- SrGeP (P4/nmm): r2SCAN+rVV10 volume 25.9 Å3/atom
- Pb2HgSSe2 (Cmc21): HSE06 volume 29.1 Å3/atom
- Ti₄MoCo₃ (P4/mmm): r2SCAN volume 13.8 Å3/atom
- HfTiNiSi₃ (Amm2): LDA volume 14.3 Å3/atom
- MnHfO4 (P2/c): r2SCAN+U volume 10.2 Å3/atom
- Lu₃BiO₆ (R3̄): r2SCAN volume 14.9 Å3/atom
- Ge₂Si (I4/mcm): r2SCAN+SOC volume 17.7 Å3/atom
- Hf₄Rh₅Ir (C2/m): r2SCAN volume 16.4 Å3/atom
- TlPbMnBr₅ (C2/c): r2SCAN+U+rVV10 volume 35.4 Å3/atom
- InCl₃ (C2/m): RPBE volume 35.7 Å3/atom
- Li₃Sm₂YTe₆ (C2/m): r2SCAN+rVV10 volume 29.1 Å3/atom
- ScBO (R3̄m): r2SCAN volume 10.9 Å3/atom